Computed values

We ran DFT-HSE06 on PbYBi3Si3O13 (space group P63) and found that its calculated minimum vertical gap between the valence and conduction bands is 5.12 eV.
We ran r²SCAN+rVV10 on ordered MgTe₀.₅S₀.₅ (space group I4̄2d) and found that its calculated minimum vertical gap between the valence and conduction bands is 3.11 eV.
We ran HSE06, corrected for spin-orbit coupling on wolframite InTaO4 (space group P2/c) and found that its calculated minimum vertical gap between the valence and conduction bands is 5.53 eV.
When Rb2HfSb2O6 (space group C2/m) is calculated with DFT-HSE06, the calculated minimum vertical gap between the valence and conduction bands is 4.58 eV, the calculated band-gap energy (incl. SOC) is 4.11 eV and the calculated SOC-corrected minimum direct gap is 4.52 eV.
When NaNbS₆ (space group Cc) is calculated with GW (G₀W₀@r²SCAN), the calculated minimum vertical gap between the valence and conduction bands is 2.89 eV, the Z factor at the valence band edge is 0.75, the QP weight at the CBM is 0.75, the calculated band-gap energy (incl. SOC) is 2.82 eV and the calculated SOC-corrected minimum direct gap is 2.88 eV.
When Na₃NbF₈ (space group C2/c) is calculated with DFT-HSE06, the calculated minimum vertical gap between the valence and conduction bands is 6.30 eV and the calculated band-gap energy (incl. SOC) is 6.25 eV.
We ran DFT-HSE06 on K2Li2SiO4 (space group P-1) and found that its calculated minimum vertical gap between the valence and conduction bands is 6.03 eV and its calculated band-gap energy (incl. SOC) is 5.90 eV.
We ran DFT-HSE06 on AgCuF₆ (space group P312) and found that its calculated minimum vertical gap between the valence and conduction bands is 2.94 eV.